crystal	space group	functional	logarithmic average phonon frequency ω_log in r2SCAN [meV]	defect-free London length λ_L with the r2SCAN functional [nm]	r2SCAN superconducting coherence length in the clean limit [nm]	r2SCAN superconducting gap anisotropy on the Fermi surface [%]	λ_ep⟨(ħω)²⟩ with the r²SCAN functional [meV²]
Mo2BC	Cmcm	r2SCAN	14.6	57	36	160	769